Simulation summary

Ca3Hg2P4 (C2/m, monoclinic); r²SCAN+D3(BJ)-ATM; volume of the unit cell (18 atoms): 393.5 Å³
CrAuPd6 (P4/mmm, tetragonal); DFT-HSE06 (remark: not the ground state); unit-cell volume (8 atoms): 122.1 Å³
In2Ga4AsP3BiSb (C2, monoclinic); PET-OMAD-S (machine-learned potential); cell volume (24 atoms): 605.3 Å³
AuCuSn2 (P-31m); MACE-MPA-0 (machine-learned potential); unit cell volume (12 atoms): 260.3 Å³
In3B2SbAs4 (Imm2, orthorhombic); DFT-PBEsol; volume of the unit cell (20 atoms): 453.9 Å³
ZnGa2Po3Te (Cm, monoclinic); PET-MAD-S 1.6 (machine-learned potential); volume of the conventional unit cell: 453.4 Å³; number of atoms in the cell: 14; volume per atom: 32.39 Å³
ScAgSe2 (P212121); PET-OMat-S+D3(BJ) (machine-learned potential); unit cell volume (16 atoms): 342.0 Å³
SrPbZn2Cl8 (I-4); DFT-r2SCAN; unit cell volume (24 atoms): 609.8 Å³
Fe2Co3Al (P2/m); DFT-r2SCAN; unit cell volume (Z = 1): 68.43 Å³
Cu4Hf2Se5S (Pm, monoclinic); PET-MAD-S 1.6 (machine-learned potential); unit cell volume (12 atoms): 252.4 Å³; volume per atom: 21.03 Å³
SrCaBi2B2S8 (Cm, monoclinic); DFT-r2SCAN (remark: doubtful: two programs disagree under PBEsol); unit cell volume: 689.8 Å³; number of atoms in the cell: 28
MnCoAl (I4mm, tetragonal); DFT-PBEsol; unit cell volume: 69.53 Å³; number of atoms in the cell: 6
MnSnF6 (R-3, rhombohedral); DFT-r2SCAN (remark: not the ground state; doubtful: two programs disagree under PBEsol); unit cell volume (hexagonal axes, Z = 3): 346.8 Å³
Sc2CF2 (P-3m1, trigonal); DFT (LDA); volume of the unit cell (Z = 1): 58.01 Å³; volume per atom: 11.60 Å³
Mg2AgZn2Hg (C2/m, monoclinic); PET-OMat-S (machine-learned potential); unit-cell volume (Z = 2): 226.9 Å³; volume per atom: 18.91 Å³
Rb6OTe2 (P-3m1, trigonal); DFT-PBEsol; volume of the conventional unit cell: 324.2 Å³; number of atoms in the cell: 9
PbRuPAs (P3m1, trigonal); DFT-PBE; unit-cell volume (4 atoms): 99.09 Å³; volume per atom: 24.77 Å³
cesium tetramolybdate (Cs2Mo4O13) (P-1, triclinic); r²SCAN+rVV10; cell volume: 625.9 Å³; number of formula units Z: 2
Mo2S3Se (C2/m, monoclinic); PBE+D3(BJ); unit-cell volume: 429.7 Å³; number of formula units Z: 4; volume per atom: 17.90 Å³
AlTaSe4 (P-6m2); PBE+D3(BJ); volume of the conventional unit cell: 250.5 Å³; number of atoms in the cell: 12; volume per atom: 20.87 Å³
plumboselite (Pb3SeO5); rVV10; unit cell volume: 676.7 Å³; number of atoms in the cell: 36
NdGeSi (Imma, orthorhombic); PET-OMat-S (machine-learned potential) (remark: doubtful: it relaxed to a cell whose proportions differ from the given one's by over 8%); unit cell volume: 265.1 Å³; number of formula units Z: 4
InBiO2 (P6_3/mmc, hexagonal); DFT-PBEsol; unit-cell volume: 133.6 Å³; number of formula units Z: 2
BaMgS2O8 (P-3m1, trigonal); DFT (LDA); conventional cell volume (12 atoms): 161.7 Å³; volume per atom: 13.48 Å³
MnCo2Bi (Immm, orthorhombic); DFT-PBEsol; unit cell volume (Z = 2): 112.3 Å³
TiSi3O8 (R3m); MACE-MPA-0+D3(BJ) (machine-learned potential); unit-cell volume (hexagonal axes): 678.0 Å³; number of formula units Z: 3; volume per atom: 18.83 Å³
Au6CdIn (Amm2, orthorhombic); DFT-r2SCAN; volume of the unit cell (Z = 2): 290.7 Å³
Tm3Ga2Ge3 (Cmcm, orthorhombic); DFT-r2SCAN; unit-cell volume (Z = 4): 636.5 Å³; volume per atom: 19.89 Å³
CsKAuBi (Ama2, orthorhombic); Hartree-Fock; cell volume V (16 atoms): 754.7 Å³
TiTaSi2 (R-3m, rhombohedral); DFT-r2SCAN; unit cell volume (hexagonal axes): 199.6 Å³; number of formula units Z: 3
SrMgCl4 (Cmmm, orthorhombic); DFT-HSE06; unit cell volume: 330.1 Å³; number of atoms in the cell: 12
Hg4SnSe5 (I4/mmm, tetragonal); MACE-MPA-0 (machine-learned potential); cell volume V: 504.4 Å³; number of formula units Z: 2